First-principles data

With r²SCAN, we obtain for the (010) facet of orthorhombic Ti [Fmmm, No. 69] (terminated by Ti over Ti) a mean in-plane tensile surface stress of 1.3 N/m.
With r²SCAN+U, we obtain for tetragonal Tl2Ra2Ca3Cu4O12 [I4/mmm, No. 139] a magnitude of the Cu spin magnetic moment with spin-orbit coupling of 0.55 μ_B.